Computed values

Mn on Nb's site in K3NbSe4 in Pnma was studied in r2SCAN+rVV10 with HSE06 band edges (remark: further charges may be stable), where its (0/−) CTL above the VBM equals 1.54 eV, its (0/−) CTL below the CBM equals 1.12 eV, its (−/2−) CTL above the VBM equals 2.19 eV and its (−/2−) CTL below the CBM equals 0.46 eV.

Within DD-RSH-CAM, La_In in orthorhombic La3InO6 in Cmc21 is found to have a (2+/+) CTL above the VBM of 1.03 eV, a (2+/+) CTL below the CBM of 4.40 eV, a (+/0) CTL above the VBM of 1.63 eV, a (+/0) CTL below the CBM of 3.81 eV, a (0/2−) CTL above the VBM of 4.75 eV and a (0/2−) CTL below the CBM of 0.69 eV.

Within HSE06, N on O's site in Ruddlesden-Popper Sr2HfO4 in I4/mmm (site 4c at 0 0.5 0) (remark: further charges may be stable; The perfect crystal gains by a distortion that a defect or a carrier set off in another calculation, so it is probably unstable at 0 K, and these numbers are for the undistorted form) is found to have a (3+/2+) CTL above the VBM of 0.98 eV, a (3+/2+) CTL below the CBM of 4.28 eV, a (2+/+) CTL above the VBM of 1.55 eV, a (2+/+) CTL below the CBM of 3.72 eV, a (+/−) CTL above the VBM of 1.95 eV and a (+/−) CTL below the CBM of 3.32 eV.

Within DD-RSH-CAM, F_O in orthorhombic-I HfO2 (8c lattice site at (0.13, 0.71, 0.37) in reduced coordinates) (remark: further charges may be stable) is found to have a (+/−) CTL above the VBM of 6.38 eV and a (+/−) CTL below the CBM of 0.62 eV.

V_Cu in orthorhombic Cu2CdSiTe2Se2 in Fmm2 was studied in r2SCAN+rVV10 with HSE06 band edges, where its (0/−) CTL above the VBM equals 0.04 eV and its (0/−) CTL below the CBM equals 1.14 eV.

V_In in orthorhombic InAlN2 in Pmc21 was studied in r2SCAN with HSE06 band edges, where its (0/−) CTL above the VBM equals 1.44 eV, its (0/−) CTL below the CBM equals 1.06 eV, its (−/2−) CTL above the VBM equals 1.90 eV and its (−/2−) CTL below the CBM equals 0.61 eV.

Within r2SCAN+rVV10 with HSE06 band edges, O_As in monoclinic Ca6Bi2AsP in P21/c is found to have a (+/0) CTL above the VBM of 1.36 eV and a (+/0) CTL below the CBM of 0.01 eV.

Sc_Mg in orthorhombic MgSeO3 in Pnma was studied in r2SCAN with HSE06 band edges, where its (+/−) CTL above the VBM equals 3.44 eV and its (+/−) CTL below the CBM equals 2.18 eV.

A nearest-neighbor Ge_Al–Zn_Al pair in sapphire (Al2O3) was studied in r²SCAN, where its (2+/+) CTL above the VBM equals -0.22 eV, its (+/0) CTL above the VBM equals 0.19 eV and its (0/2−) CTL above the VBM equals 5.34 eV.

Within HSE06, H_i in inverse spinel Zn2SnO4 in Imma is found to have a (+/0) CTL above the VBM of 2.79 eV and a (+/0) CTL below the CBM of 0.03 eV.

Within r2SCAN with HSE06 band edges, O_P in cubic Ag3Sn2Ge3P6 in I-43m is found to have a (0/−) CTL above the VBM of 0.02 eV and a (0/−) CTL below the CBM of 0.48 eV.

Within DD-RSH-CAM, Co_i in 4H-SiC in P63mc is found to have a (2+/+) CTL above the VBM of 0.68 eV and a (2+/+) CTL below the CBM of 2.68 eV.

A nearest-neighbor S_O–Zr_Si pair in α-quartz SiO2 in P3221 was studied in HSE06 (remark: some electrons of S_O–Zr_Si(-2) may be the host's own), where its (−/2−) CTL above the VBM equals 7.09 eV and its (−/2−) CTL below the CBM equals 0.69 eV.

Within HSE06, As_Hf in melt-quenched amorphous Hf16.67Si16.67O66.67 (at.%) (site average) (remark: this method failed its lab check; a learned potential made the glass) is found to have a (+/0) CTL above the VBM of 2.80 eV, a (+/0) CTL below the CBM of 3.13 eV, a (0/−) CTL above the VBM of 1.84 eV, a (0/−) CTL below the CBM of 4.10 eV, a (+/−) CTL above the VBM of 2.32 eV and a (+/−) CTL below the CBM of 3.62 eV.

Within PBE0, a nearest-neighbor Si_Zr–Ti_Zr pair in m-ZrO2 (remark: the host may rearrange around Si_Zr–Ti_Zr(+2)) is found to have a (2+/+) CTL above the VBM of 0.74 eV.

Ge_B in monoclinic AgBO2 in Cc was studied in r2SCAN with HSE06 band edges (remark: further charges may be stable), where its (0/−) CTL above the VBM equals 1.15 eV and its (0/−) CTL below the CBM equals 1.63 eV.